[HSE] cubic Na₃AlH₆: cell volume V (Z = 4) = 458.8 Å³
[r²SCAN] TaNbAu (space group Ima2, No. 46): cell volume = 219.1 Å³, number of atoms in the cell = 12
[r2SCAN+rVV10] Li₃Sc(BO₃)₂ (space group P2₁/c, No. 14): volume of the conventional unit cell = 227.5 Å³, number of atoms in the cell = 24, volume per atom = 9.480 Å³
[r²SCAN] Sc₂FeSn₄Ge₂ (space group I4/mmm, No. 139): unit cell volume = 382.2 Å³, number of formula units Z = 2
[r²SCAN] Sc32MnSb31 (space group Im-3m): cell volume = 3027 Å³, number of atoms in the cell = 128
[LDA] GeS₂ (space group P4₂/nmc, No. 137): conventional cell volume (Z = 2) = 124.4 Å³
[LDA] Tl₂SiCl₆ (space group Fm3̄m, No. 225): unit-cell volume (36 atoms) = 813.3 Å³
[MACE-MPA-0 (a learned potential that was trained on PBE), at its own relaxed structure and not DFT's] TiAu₂ (space group I4/mmm, No. 139): cell volume (6 atoms) = 103.3 Å³
[PET-OMAD-S+D3(BJ) (machine-learned potential)] Hf₆In₂S (space group Fm3̄m, No. 225): unit cell volume = 729.4 Å³, number of atoms in the cell = 36, volume per atom = 20.26 Å³
[HSE06+D3] TlBi2In3S9 (space group P21/m): unit cell volume (30 atoms) = 682.5 Å³
[r2SCAN+rVV10] RbNa₂BS₃ (space group Pmmn, No. 59): unit-cell volume (Z = 2) = 336.4 Å³, volume per atom = 24.03 Å³
[GGA-PBEsol] Cu₃AsS₄ (space group Pc, No. 7): unit cell volume (Z = 2) = 285.4 Å³
[GGA-PBE] YRu₂ (space group Fd3̄m, No. 227): volume of the unit cell = 429.6 Å³, number of atoms in the cell = 24, volume per atom = 17.90 Å³
[r2SCAN+rVV10] NpO₂F₂ (space group R3̄m, No. 166): cell volume (hexagonal axes) = 226.8 Å³, number of atoms in the cell = 15
[r²SCAN] InGa₂Al₂As₅ (space group R3m, No. 160): unit cell volume (hexagonal axes) = 717.2 Å³, number of formula units Z = 3
[r²SCAN] Bi3Sb2Te2 (space group C2/m): unit cell volume = 499.4 Å³, number of atoms in the cell = 14, volume per atom = 35.67 Å³
[r²SCAN] AgSbS₂ (space group R3̄m, No. 166): cell volume V (hexagonal axes, 12 atoms) = 255.6 Å³
[PET-MAD-S 1.6 (machine-learned potential)] cubic PbHfO₃: conventional cell volume (Z = 1) = 70.41 Å³, volume per atom = 14.08 Å³
[r²SCAN] Cs₂Pb₂I₃Cl₂Br (space group Amm2, No. 38): cell volume V = 857.0 Å³, number of atoms in the cell = 20
[MACE-MPA-0 (machine-learned potential)] β′-AuZn: unit cell volume (Z = 1) = 32.31 Å³
[GGA-PBEsol] Ca₃GeS (space group Imma, No. 74): volume of the conventional unit cell = 550.8 Å³, number of atoms in the cell = 20
[r²SCAN] LiTiPdGa (space group F-43m): unit cell volume = 226.5 Å³, number of formula units Z = 4, volume per atom = 14.16 Å³
[SCAN] TiTaAl6 (space group Cmmm): conventional cell volume (Z = 2) = 248.8 Å³
[PET-OMAD-S (machine-learned potential)] V₃Pt₄ (space group I4/mmm, No. 139): cell volume V = 200.0 Å³, number of atoms in the cell = 14